First-principles data

1. FeNaF6 (P4_2nm, no. 102): r2SCAN+U conduction-band effective mass 11.00 mₑ
2. SrGa4 (101)/hexagonal MoS2 (0001) stack: r2SCAN+rVV10 shortest interatomic distance across the interface 2.96 Å, dipole potential step across the interface -2.22 eV
3. niobium dioxide (NbO2) (P2/c, no. 13): r2SCAN + SOC (remark: The undoped crystal's own electrons and holes change the coefficient by 10 μV/K or more up to 10²¹ per cm³ at 300 K, up to 10²¹ at 600 K and up to 10²¹ at 900 K, and the second set's often at heavier doping and lower temperature too. Those values, of which some even have their sign reversed, hang on the overlap, and on giving electrons and holes the same relaxation time. r2SCAN can close a real gap) relaxation-time-normalized electrical conductivity of the undoped crystal at 300 K 49 ×10¹⁸ per Ω m s, relaxation-time-normalized electrical conductivity of the undoped crystal at 600 K 54 ×10¹⁸ per Ω m s, relaxation-time-normalized electrical conductivity of the undoped crystal at 900 K 60 ×10¹⁸ per Ω m s
4. GaAu4Sr2Ge3 (P-4m2, no. 115): r²SCAN reflectivity (450 nm) 48 %, reflectivity (550 nm) 53 %, reflectivity (633 nm) 56 %, reflectivity (650 nm) 57 %
5. D019 Co3W: r2SCAN+rVV10 electronic DOS in a window of about ±0.2 eV centered on the Fermi energy 0.587 states/eV per atom, electron spin polarization in an energy window around EF 18.80 %, largest single-site spin moment (m_max) 0.738 Bohr magnetons
6. Fe2Na2Cl7 (P2_1, no. 4): r2SCAN+U+rVV10 E_above_hull 66 meV per atom, calculated density 2.30 g/cm^3
7. Ga6Fe6Mn (Immm, no. 71): r²SCAN single-crystal elastic constant C11 262 GPa, single-crystal elastic constant C12 47.1 GPa, single-crystal elastic constant C13 104 GPa, single-crystal elastic constant C22 277 GPa, single-crystal elastic constant C23 44.6 GPa, single-crystal elastic constant C33 264 GPa
8. BaAs2B2O7 (R32): r²SCAN conduction-band effective mass 0.90 mₑ
9. Cs4Pd (I4/mmm): r2SCAN+rVV10, from the Fermi surface ⟨ωp⟩ 1.53 eV
10. Bi3Au (P2_1/m, no. 11): r2SCAN+rVV10 CIELAB lightness L* 89, a* value 0.00, b* 1, C* 1
11. Ag2Rb3F6 (I4/mmm, no. 139): r²SCAN imaginary part of the dielectric constant due to interband transitions at 0.5 eV 0.02, imaginary part of the dielectric constant due to interband transitions at 0.75 eV 2.2, imaginary part of the dielectric constant due to interband transitions at 1 eV 1.5, imaginary part of the dielectric constant due to interband transitions at 1.25 eV 0.32, imaginary part of the dielectric constant due to interband transitions at 1.5 eV 0.17, imaginary part of the dielectric constant due to interband transitions at 2 eV 0.30
12. Hg3Zn3SeTe5 (Pmm2, no. 25): r²SCAN orientationally averaged effective hole mass (harmonic average) 0.090 mₑ
13. YScMgIn (F-43m): r²SCAN In 5p electron count per atom (filled states) 2.9, occupied In 5p band centre relative to EF -2.11 eV
14. Bi2Pd2Sr (P2_1/m, no. 11): r²SCAN room-temperature resistivity 40.9 μΩ cm
15. C8H10FN3O5 (P2_1, no. 4): r2SCAN+rVV10 bandgap pressure coefficient αP -40.3 meV/GPa, theoretical bandgap volume deformation potential αV 0.66 eV, theoretical dE_g^dir/d ln V 0.72 eV, B 16.4 GPa
16. MgZnSi2P4 (I-4), holes: HSE06 + SOC (S²σ/τ)_max at T = 300 K 19 ×10¹⁰ W/(m K² s), (S²σ/τ)_max at T = 600 K 55 ×10¹⁰ W/(m K² s), (S²σ/τ)_max at T = 900 K 81 ×10¹⁰ W/(m K² s)
17. perovskite barium zirconium sulfide (Pnma, no. 62): HSE06 + SOC thermoelectric power of the undoped crystal parallel to the a axis at 900 K -742 uV/K, undoped thermopower at 900 K with ∇T along b -802 uV/K, thermopower S (undoped, c direction, 900 K) -740 uV/K
18. YLaS2 (P4/mmm, no. 123): r²SCAN real dielectric function ε1(633 nm) -4.6, ε″(633 nm) 2.4
19. VMnMgO4 (C222_1, no. 20): r2SCAN+U energy offset ΔE to the next same-spin valence band 0.00 eV
20. NaLiSO4 (I-4, no. 82): PBEsol+D3 lowest zone-center optical phonon frequency (negative if imaginary) 83.08 1/cm
21. PdNiS2 (P-4m2, no. 115): r²SCAN absorptance averaged over the solar spectrum in the opaque limit 56 %, visible transmittance T_vis at a film thickness of 10 nm 25 %, bandwidth of hyperbolic dispersion 0.00 eV, average interband dielectric loss factor ε″ over the 800–2500 nm band 6.7
22. Gd2CCl (R-3m), (11-20) surface, 3.6 Å film: r²SCAN surface ionisation energy 3.02 eV
23. Mn2CoZnC (P4/mmm): vdW-DF-cx magnetic moment 0.91 μB per atom
24. Ti2PdAuAl2 (P-6m2): r²SCAN single-crystal elastic constant C11 272 GPa, single-crystal elastic constant C12 113 GPa, single-crystal elastic constant C13 83.7 GPa, single-crystal elastic constant C33 209 GPa, single-crystal elastic constant C44 46.2 GPa